{"formula": "amorphous (HfO2)0.663(ZrO2)0.284(Y2O3)0.053", "xc": "r2SCAN+rVV10", "remark": "a learned potential made the glass", "density [g/cm³]": 7.98}
{"formula": "Pa2Br8Cl", "sg": "C2/m, no. 12", "xc": "r2SCAN+rVV10", "energy above hull [meV/atom]": 21, "cohesive energy [eV/atom]": 4.11, "density [g/cm³]": 4.99, "formation energy with spin-orbit coupling [eV/atom]": -1.676}
{"formula": "Cs2Y2MgZnSe6", "sg": "Amm2, no. 38", "xc": "DFT (r2SCAN)", "hole mass (harmonic mean over directions) [m_e]": 0.600, "highest zone-centre vibration of the computed cell [cm⁻¹]": 342.9, "energy of mixing from CsYZnSe3 and CsYMgSe3 in the Cmcm structure [meV/atom]": 0.711}
{"formula": "Sr2BiVO6", "sg": "Cmc2_1, no. 36", "xc": "DFT (r2SCAN)", "density [g/cm³]": 5.33, "energy above competing phases [meV/atom]": -2, "cohesive energy [eV/atom]": 5.42}
{"formula": "LaNiAl4Ge2", "sg": "R-3m, no. 166", "case": "+2% biaxial strain in the (0001) plane, other dimensions held", "xc": "MACE-MPA-0 (machine-learned potential)", "lowest optical phonon at the zone centre (negative if imaginary) [cm⁻¹]": 62.50}
{"formula": "ScW6O12", "sg": "R-3", "xc": "DFT (r2SCAN)", "density [g/cm³]": 9.60, "cohesive energy [eV/atom]": 6.70, "states at Fermi level [per eV per atom]": 0.227}
{"formula": "indium tellurate", "sg": "P4_2/mnm, no. 136", "xc": "r2SCAN shifted to the HSE06 gap", "refractive index at 589 nm (across c)": 1.98, "refractive index at 589 nm (along c)": 2.04}
{"formula": "Cd2Mg4SOTe4", "sg": "C2, no. 5", "xc": "M05-2X", "computed smallest direct gap [eV]": 4.042}
{"formula": "Fe3Cu", "sg": "Cmmm", "xc": "DFT (r2SCAN)", "colour CIELAB (L*)": 79, "colour CIELAB (a*)": 1, "colour CIELAB (b*)": 6, "colour CIELAB (C*)": 6}
{"formula": "La3Mo2WN6", "sg": "C2/m, no. 12", "xc": "DFT (LDA)", "remark": "doubtful: it includes the strain energy of another functional's geometry", "energy of mixing from LaMoN2 and LaWN2 in the P4/mmm structure [meV/atom]": -2.053}
{"formula": "Al3GaP2As2", "sg": "Pmm2", "xc": "hybrid DFT (HSE06)", "computed smallest direct gap [eV]": 2.139}
{"formula": "Zn2SiGeSb4", "sg": "I-4, no. 82", "xc": "hybrid DFT (HSE06)", "energy of formation [eV per atom]": 0.0}